Simulation summary

formula  space group  functional  result
PdGaGe (palladium gallium germanide)  F-43m  r2SCAN+rVV10  conventional cell volume (12 atoms) 208.8 Å³
MgBeSn2As4  I-4  GGA-PBEsol  unit cell volume (16 atoms) 392.7 Å³
ordered PbZr0.75Ti0.25O3  Pm  r²SCAN  unit cell volume 284.2 Å³; number of atoms in the cell 20
Cs3GeI3Br2  Amm2  r²SCAN  conventional cell volume 862.4 Å³; number of formula units Z 2
Na3LiCr2O8  Amm2  GGA-PBEsol  cell volume V 369.1 Å³; number of formula units Z 2
LaScTa2N5  Cmcm  GGA-PBE  unit cell volume (36 atoms) 447.1 Å³
Sr-Ca-Zn compound SrCaZn2  Pmc21  r²SCAN  unit cell volume 231.9 Å³; number of formula units Z 2
InGa3P4  P3m1  GGA-PBE  unit-cell volume 177.7 Å³; number of formula units Z 1; volume per atom 22.22 Å³